Task: estimate the DFT-r2SCAN result for BaAgSi (Immm).
Answer: calculated band gap 0.00 eV

Task: estimate the DFT-r2SCAN result for the Ni 2p core level of FeNiP (P-62m) (reference: NiAl, in space group 221).
Answer: binding energy from the Fermi level 853.31 eV, binding energy shift 0.51 eV, initial state part of the shift 0.58 eV and screening part of the shift -0.07 eV

Q: What does DFT-r2SCAN give for CuAgZn4 (P4/mmm)?
A: The mean Bader basin volume (Cu) is 12.8 Å³, the mean Bader basin volume (Ag) is 17.6 Å³ and the mean Bader basin volume (Zn) is 13.4 Å³.

Task: estimate the DFT-r2SCAN result for CdSO4·H2O (P21/c) (at 300 K).
Answer: lattice thermal conductivity 1.5 W/(m K), isotopically pure lattice thermal conductivity 1.5 W/(m K), lattice thermal conductivity in 100 nm grains 1.3 W/(m K), lattice thermal diffusivity 0.68 mm²/s and isochoric heat capacity 2.21 MJ/(m³ K)

Q: What does DFT-HSE06 give for La2ZnCoO6 (R-3)?
A: The electronic permittivity is 6.09, the refractive index is 2.47, the birefringence is 0.026, the reflectance below the gap is 0.179 and the electronic polarisability is 17.4 Å³ per formula unit.

Q: What does r2SCAN+rVV10 give for amorphous Si68H32 at 1.885 g/cm³ (remark: a learned potential made the glass; the alloy has partly unmixed)?
A: The harmonic heat capacity (500 K) is 1.03 J/(g K) and the harmonic heat capacity (600 K) is 1.08 J/(g K).

In experiments on unstrained Hf (P63/mmc), the electron–phonon coupling constant is 0.34 (by McMillan's formula, from Tc and Debye temperature, mu* = 0.13).
Task: estimate the DFT-r2SCAN result for α-hafnium metal (+0.5% biaxial strain in the (10-10) plane).
Answer: electron-phonon coupling constant λ 0.387 and electrons' mean free path at 300 K 5.396 nm

Task: estimate the r2SCAN+rVV10 result for Y8As3PTe3 (R-3m).
Answer: states at the Fermi level per eV per atom of its element (Y 4d) 0.72, states at the Fermi level per eV per atom of its element (As 4s) 0.003, states at the Fermi level per eV per atom of its element (As 4p) 0.074, states at the Fermi level per eV per atom of its element (P 3p) 0.037, states at the Fermi level per eV per atom of its element (Te 5s) 0.003 and states at the Fermi level per eV per atom of its element (Te 5p) 0.086